DFT results

According to r²SCAN+rVV10, monoclinic (NH4)3(HSO4)(SO4) (C2, No. 5) has an electron effective mass of 0.54 electron masses.
According to r²SCAN+rVV10, tetragonal C12H16AgBF4N4O2 (P-4, No. 81) has a bulk modulus of 15 GPa.